Simulation summary

Compound & Space group & Method & Result \\
\hline
Ge$_{4}$Ni$_{6}$Sc & P$\bar{6}$m2 & r2SCAN & bulk modulus 169 GPa \\
MnNaP & P4/nmm & r2SCAN & electron DOS mass m$_{de}$ 3.0 mₑ; effective density of states in the conduction band at 300 K 1.3e+20 per cm³; energy separation to the next conduction band of the same spin 0.00 eV; effective mass of holes 0.82 mₑ; hole DOS effective mass 2.9 mₑ; 300 K effective density of valence-band states N$_{V}$ 1.2e+20 per cm³ \\
Pt$_{5}$SnZn$_{2}$ & Pbam & r2SCAN & E$_{form}$ -0.5 eV/atom \\
barysilite (MnO$_{21}$Pb$_{8}$Si$_{6}$) & - & r2SCAN+U shifted to the HSE06 gap & long-wavelength refractive index 1.98; high-frequency relative permittivity 3.93; n at 589 nm 2.03; birefringence in the long-wavelength limit 0.019; birefringence at a wavelength of 589 nm 0.023; constringence 28 \\